phonons alone in r2SCAN, at 300 K run on Sc2AlN (P63/mmc), spin-orbit: if heavy finished: r2SCAN electron-phonon resistivity at 300 K, SOC-corrected where applicable = 35.33 micro-ohm cm, electron MFP at 300 K (r²SCAN, incl. SOC correction if any) = 4.1 nm